Calculated properties

- delafossite CuGaO2 (R-3m), temperature: 300, mass of: Ga, mass: 52.0: Boltzmann equation in r2SCAN+U, with Ga's mass set to 52 orientation-averaged phonon thermal conductivity at 300 K from the Boltzmann transport equation using r²SCAN+U and a modified mass for one element 32.10 W m⁻¹ K⁻¹, κ_L along the highest-κ_L direction with one element's mass modified (BTE, r²SCAN+U, 300 K) 45.52 W m⁻¹ K⁻¹, lattice thermal conductivity along the least conductive direction at 300 K (BTE, r2SCAN+U, atomic mass of one element modified) 25.39 W m⁻¹ K⁻¹, ratio of highest to lowest directional lattice thermal conductivity at 300 K from the Boltzmann transport equation with r2SCAN+U and a modified atomic mass for one element 1.79, average κ_L without isotope scattering at 300 K (r2SCAN+U BTE, one element's mass changed) 32.66 W m⁻¹ K⁻¹, average frequency-normalised phonon broadening at 300 K from Boltzmann transport in r2SCAN+U with a modified mass for one element 2.10 %
- Cu4Mg3MoO8 (R-3m), temperature: 300, grain: 50, mass of: Mo, mass: 24.3: Boltzmann equation in r2SCAN+U, with Mo's mass set to 24.3 orientation-averaged phonon thermal conductivity at 300 K from the Boltzmann transport equation using r²SCAN+U and a modified mass for one element 4.74 W m⁻¹ K⁻¹, κ_L along the highest-κ_L direction with one element's mass modified (BTE, r²SCAN+U, 300 K) 6.32 W m⁻¹ K⁻¹, lattice thermal conductivity along the least conductive direction at 300 K (BTE, r2SCAN+U, atomic mass of one element modified) 3.95 W m⁻¹ K⁻¹, ratio of highest to lowest directional lattice thermal conductivity at 300 K from the Boltzmann transport equation with r2SCAN+U and a modified atomic mass for one element 1.60, average κ_L without isotope scattering at 300 K (r2SCAN+U BTE, one element's mass changed) 4.81 W m⁻¹ K⁻¹, average frequency-normalised phonon broadening at 300 K from Boltzmann transport in r2SCAN+U with a modified mass for one element 5.98 %